DFT-r2SCAN predicts that Ni6IrCu in P4/mmm, tetragonal has a states at Fermi level with spin-orbit coupling of 0.84 per eV per atom and a cohesive energy with spin-orbit coupling of 4.69 eV/atom. DFT-r2SCAN predicts that Ba6Pd2Pt in Pnnm, orthorhombic has a states at Fermi level with spin-orbit coupling of 0.42 per eV per atom. DFT-r2SCAN gives Mg2ZrTaN4 in P2/m a states at Fermi level with spin-orbit coupling of 0.21 per eV per atom and a cohesive energy with spin-orbit coupling of 5.88 eV/atom. DFT-r2SCAN gives Ag2SbAsS4 in Imma a states at Fermi level with spin-orbit coupling of 0.03 per eV per atom.